{"compound": "wurtzite AlN", "space_group": "P63mc", "system": "interstitial Ru, in the growth that favours it most", "method": "r2SCAN with HSE06 band edges", "formation energy with the Fermi level at midgap [eV]": 7.91}